Computed values

r2SCAN gives orthorhombic Pt-Au-Zn compound PtAu5Zn6 (No. 71) an unscreened intraband plasma energy of 8.35 eV, a smallest principal value of unscreened ħω_p of 7.90 eV, a quasi-static Q_LSPR (−ε_1/ε_2) at 633 nm of 2.4, a solar energy absorption of an opaque layer of 19 %, a VLT (10 nm film) of 42 % and a width of the energy range where the principal components of Re ε differ in sign of 0.00 eV.
r2SCAN predicts that tetragonal Sc-Rh-Ir compound Sc4RhIr3 (No. 139) has an unscreened intraband plasma energy of 3.46 eV, a smallest principal value of unscreened ħω_p of 3.41 eV, a first (lowest) plasmon energy of 11.48 eV, a quasi-static Q_LSPR (−ε_1/ε_2) at 633 nm of 0.78, a solar energy absorption of an opaque layer of 38 % and a VLT (10 nm film) of 43 %.
r2SCAN gives monoclinic Ca-Rh-Sn compound Ca2Rh2Sn3 (No. 12) an unscreened intraband plasma energy of 3.88 eV, a smallest principal value of unscreened ħω_p of 3.45 eV, a first (lowest) plasmon energy of 13.32 eV, a solar energy absorption of an opaque layer of 48 %, a VLT (10 nm film) of 31 % and a width of the energy range where the principal components of Re ε differ in sign of 0.00 eV.
r2SCAN predicts that tetragonal lanthanum platinum silicide LaPtSi (No. 109) has an unscreened intraband plasma energy of 3.04 eV, a smallest principal value of unscreened ħω_p of 2.66 eV, a first (lowest) plasmon energy of 13.78 eV, a quasi-static Q_LSPR (−ε_1/ε_2) at 633 nm of 0.28, a solar energy absorption of an opaque layer of 48 % and a VLT (10 nm film) of 44 %.
r2SCAN gives tetragonal Mg-Rh compound Mg2Rh (No. 139) an unscreened intraband plasma energy of 5.56 eV, a smallest principal value of unscreened ħω_p of 5.07 eV, a first (lowest) plasmon energy of 10.97 eV, a quasi-static Q_LSPR (−ε_1/ε_2) at 633 nm of 0.41, a solar energy absorption of an opaque layer of 41 % and a VLT (10 nm film) of 36 %.
r2SCAN predicts that orthorhombic ordered W0.25Mo0.75B (No. 44) has an unscreened intraband plasma energy of 5.58 eV, a smallest principal value of unscreened ħω_p of 4.77 eV, a quasi-static Q_LSPR (−ε_1/ε_2) at 633 nm of 0.22, a solar energy absorption of an opaque layer of 35 %, a VLT (10 nm film) of 17 % and a width of the energy range where the principal components of Re ε differ in sign of 0.00 eV.
r2SCAN predicts that tetragonal Zr5Ge2Te (No. 140) has an unscreened intraband plasma energy of 2.51 eV, a smallest principal value of unscreened ħω_p of 2.26 eV, a first (lowest) plasmon energy of 17.56 eV, a solar energy absorption of an opaque layer of 48 %, a VLT (10 nm film) of 28 % and a width of the energy range where the principal components of Re ε differ in sign of 0.00 eV.
r2SCAN predicts that Ni2CuGa2 (P4/mbm) has an unscreened intraband plasma energy of 5.38 eV, a smallest principal value of unscreened ħω_p of 5.02 eV, a first (lowest) plasmon energy of 14.71 eV, a solar energy absorption of an opaque layer of 43 %, a VLT (10 nm film) of 21 % and a width of the energy range where the principal components of Re ε differ in sign of 0.00 eV.
r2SCAN gives tetragonal Hf-Pd-Ga compound HfPd6Ga (No. 123) an unscreened intraband plasma energy of 3.78 eV, a smallest principal value of unscreened ħω_p of 3.70 eV, a first (lowest) plasmon energy of 9.98 eV, a solar energy absorption of an opaque layer of 43 %, a VLT (10 nm film) of 14 % and a width of the energy range where the principal components of Re ε differ in sign of 0.00 eV.
r2SCAN predicts that orthorhombic Mg-Ni-Sn compound MgNiSn (No. 62) has an unscreened intraband plasma energy of 4.55 eV, a smallest principal value of unscreened ħω_p of 4.38 eV, a first (lowest) plasmon energy of 14.14 eV, a quasi-static Q_LSPR (−ε_1/ε_2) at 633 nm of 0.23, a solar energy absorption of an opaque layer of 41 % and a VLT (10 nm film) of 40 %.
r2SCAN predicts that SrMg8Ag4 (I4/mmm) has an unscreened intraband plasma energy of 5.20 eV, a first (lowest) plasmon energy of 9.43 eV, a quasi-static Q_LSPR (−ε_1/ε_2) at 633 nm of 1.9, a solar energy absorption of an opaque layer of 18 %, a VLT (10 nm film) of 38 % and a width of the energy range where the principal components of Re ε differ in sign of 0.00 eV.
r2SCAN predicts that tetragonal Ti-Rh-Ir-In compound TiRhIrIn (No. 119) has an unscreened intraband plasma energy of 4.63 eV, a smallest principal value of unscreened ħω_p of 1.90 eV, a first (lowest) plasmon energy of 13.03 eV, a solar energy absorption of an opaque layer of 43 %, a VLT (10 nm film) of 16 % and a width of the energy range where the principal components of Re ε differ in sign of 1.02 eV.
r2SCAN predicts that monoclinic Pd-Ag-Au compound Pd3AgAu4 (No. 12) has an unscreened intraband plasma energy of 6.07 eV, a smallest principal value of unscreened ħω_p of 5.03 eV, a first (lowest) plasmon energy of 22.19 eV, a quasi-static Q_LSPR (−ε_1/ε_2) at 633 nm of 0.48, a solar energy absorption of an opaque layer of 34 % and a VLT (10 nm film) of 29 %.
r2SCAN predicts that orthorhombic palladium antimonide Pd2Sb (No. 36) has an unscreened intraband plasma energy of 3.15 eV, a smallest principal value of unscreened ħω_p of 2.96 eV, a first (lowest) plasmon energy of 14.15 eV, a quasi-static Q_LSPR (−ε_1/ε_2) at 633 nm of 0.36, a solar energy absorption of an opaque layer of 39 % and a VLT (10 nm film) of 27 %.
r2SCAN+rVV10 gives tetragonal calcium lanthanum indium nitride CaLa2InN (No. 123) an unscreened intraband plasma energy of 1.79 eV, a smallest principal value of unscreened ħω_p of 1.71 eV, a first (lowest) plasmon energy of 10.84 eV, a solar energy absorption of an opaque layer of 54 %, a VLT (10 nm film) of 29 % and a width of the energy range where the principal components of Re ε differ in sign of 0.00 eV.
r2SCAN gives tetragonal calcium lanthanum rhodium germanide CaLaRh4Ge4 (No. 123) an unscreened intraband plasma energy of 3.90 eV, a smallest principal value of unscreened ħω_p of 3.32 eV, a first (lowest) plasmon energy of 14.16 eV, a solar energy absorption of an opaque layer of 46 %, a VLT (10 nm film) of 33 % and a width of the energy range where the principal components of Re ε differ in sign of 0.00 eV.
r2SCAN predicts that tetragonal palladium silver phosphide Pd7AgP2 (No. 139) has an unscreened intraband plasma energy of 4.21 eV, a smallest principal value of unscreened ħω_p of 4.11 eV, a quasi-static Q_LSPR (−ε_1/ε_2) at 633 nm of 0.23, a solar energy absorption of an opaque layer of 39 %, a VLT (10 nm film) of 31 % and a width of the energy range where the principal components of Re ε differ in sign of 0.00 eV.
r2SCAN gives Hf2Ga (I4/mcm) an unscreened intraband plasma energy of 4.19 eV, a smallest principal value of unscreened ħω_p of 3.46 eV, a first (lowest) plasmon energy of 16.97 eV, a solar energy absorption of an opaque layer of 46 %, a VLT (10 nm film) of 35 % and a width of the energy range where the principal components of Re ε differ in sign of 0.00 eV.
r2SCAN predicts that orthorhombic Sr-Au-Zn compound Sr4Au3Zn (No. 25) has an unscreened intraband plasma energy of 3.69 eV, a smallest principal value of unscreened ħω_p of 2.92 eV, a quasi-static Q_LSPR (−ε_1/ε_2) at 633 nm of 1.1, a solar energy absorption of an opaque layer of 37 %, a VLT (10 nm film) of 55 % and a mean ε2 over 800–2500 nm (interband only, no Drude term) of 31.
r2SCAN predicts that Mn3Co4Ga (I4/mmm) has an unscreened intraband plasma energy of 2.94 eV, a smallest principal value of unscreened ħω_p of 2.73 eV, a solar energy absorption of an opaque layer of 44 %, a VLT (10 nm film) of 18 % and a mean ε2 over 800–2500 nm (interband only, no Drude term) of 36.
r2SCAN gives hexagonal Ti6Ge2As (No. 189) an unscreened intraband plasma energy of 2.19 eV, a smallest principal value of unscreened ħω_p of 1.56 eV, a first (lowest) plasmon energy of 18.48 eV, a quasi-static Q_LSPR (−ε_1/ε_2) at 633 nm of 0.37, a solar energy absorption of an opaque layer of 43 % and a VLT (10 nm film) of 34 %.
r2SCAN predicts that tetragonal calcium titanium platinum silicide Ca2TiPt4Si3 (No. 115) has an unscreened intraband plasma energy of 3.00 eV, a smallest principal value of unscreened ħω_p of 2.41 eV, a first (lowest) plasmon energy of 16.67 eV, a solar energy absorption of an opaque layer of 47 %, a VLT (10 nm film) of 29 % and a width of the energy range where the principal components of Re ε differ in sign of 0.00 eV.
r2SCAN predicts that monoclinic Ca-Zn-Ga compound Ca3Zn2Ga4 (No. 12) has an unscreened intraband plasma energy of 3.94 eV, a smallest principal value of unscreened ħω_p of 3.50 eV, a first (lowest) plasmon energy of 12.87 eV, a quasi-static Q_LSPR (−ε_1/ε_2) at 633 nm of 0.20, a solar energy absorption of an opaque layer of 42 % and a VLT (10 nm film) of 26 %.
r2SCAN gives orthorhombic Ta-Ru-Rh compound Ta6RuRh5 (No. 71) an unscreened intraband plasma energy of 6.09 eV, a smallest principal value of unscreened ħω_p of 5.41 eV, a first (lowest) plasmon energy of 10.14 eV, a solar energy absorption of an opaque layer of 36 %, a VLT (10 nm film) of 15 % and a width of the energy range where the principal components of Re ε differ in sign of 0.00 eV.